Simulation summary

We ran r²SCAN on BaAl$_2$O$_7$B$_2$ in R32 and found that its B/G is 3.25, its compressional wave velocity is 6.69 km/s, its transverse wave speed c$_T$ is 3.12 km/s, its Debye sound velocity v$_D$ is 3.52 km/s, its Debye characteristic temperature is 426 K and its amorphous limit of the lattice thermal conductivity is 1.2 W/(m K).
We ran r²SCAN+rVV10 on Ba2AuSb in Fm-3m and found that its B/G is 1.89, its compressional wave velocity is 2.96 km/s, its transverse wave speed c$_T$ is 1.65 km/s, its Debye sound velocity v$_D$ is 1.84 km/s, its Debye characteristic temperature is 168 K and its amorphous limit of the lattice thermal conductivity is 0.33 W/(m K).
When potassium permanganate in Pnma is calculated with r²SCAN, the B/G is 2.98, the compressional wave velocity is 3.28 km/s, the transverse wave speed c$_T$ is 1.58 km/s, the Debye sound velocity v$_D$ is 1.78 km/s, the Debye characteristic temperature is 212 K and the amorphous limit of the lattice thermal conductivity is 0.57 W/(m K).
When Al$_3$AgLa$_4$ in P4/mmm is calculated with r²SCAN (remark: metallic, and in good metals electrons carry most of the heat), the B/G is 2.39, the compressional wave velocity is 3.75 km/s, the transverse wave speed c$_T$ is 1.95 km/s, the Debye sound velocity v$_D$ is 2.18 km/s, the Debye characteristic temperature is 214 K and the amorphous limit of the lattice thermal conductivity is 0.47 W/(m K).
We ran r²SCAN on NiMgYbH$_4$ in P2$_1$3 and found that its B/G is 1.59, its compressional wave velocity is 4.08 km/s, its transverse wave speed c$_T$ is 2.39 km/s, its Debye sound velocity v$_D$ is 2.65 km/s, its Debye characteristic temperature is 362 K and its amorphous limit of the lattice thermal conductivity is 1.0 W/(m K).
When Au$_2$PtMg in P4/mmm is calculated with r²SCAN (remark: metallic, and in good metals electrons carry most of the heat), the B/G is 2.75, the compressional wave velocity is 3.85 km/s, the transverse wave speed c$_T$ is 1.91 km/s, the Debye sound velocity v$_D$ is 2.14 km/s, the Debye characteristic temperature is 251 K and the amorphous limit of the lattice thermal conductivity is 0.66 W/(m K).
We ran r²SCAN on ErPt2 in Fd-3m (remark: metallic, and in good metals electrons carry most of the heat) and found that its B/G is 2.27, its compressional wave velocity is 4.18 km/s, its transverse wave speed c$_T$ is 2.20 km/s, its Debye sound velocity v$_D$ is 2.46 km/s, its Debye characteristic temperature is 278 K and its amorphous limit of the lattice thermal conductivity is 0.69 W/(m K).
When LiZnN in F-43m is calculated with r²SCAN, the B/G is 1.35, the compressional wave velocity is 7.16 km/s, the transverse wave speed c$_T$ is 4.37 km/s, the Debye sound velocity v$_D$ is 4.83 km/s, the Debye characteristic temperature is 676 K and the amorphous limit of the lattice thermal conductivity is 2.0 W/(m K).